formula, symmetry, system, theory, lowest zone-center optical phonon frequency (negative if imaginary) [1/cm]
WPt2Cu, P4/mmm, "+1.5% biaxial strain in the (100) plane, other dimensions held", hybrid DFT (HSE06), 97.47